{"formula": "ScPtZn", "sg": "Pnma", "xc": "DFT-r2SCAN", "conventional cell volume (Z = 4) [Å³]": 206.6, "volume per atom [Å³]": 17.22}
{"formula": "Y4Ti4Pb3Ge", "sg": "I4mm", "xc": "DFT-PBEsol", "unit cell volume [Å³]": 553.7, "number of formula units Z": 2}
{"formula": "ScTiP", "sg": "Pnma", "xc": "DFT-r2SCAN", "unit cell volume [Å³]": 199.9, "number of atoms in the cell": 12}
{"formula": "B1 ZrN", "xc": "DFT-r2SCAN", "cell volume V [Å³]": 96.57, "number of formula units Z": 4, "volume per atom [Å³]": 12.07}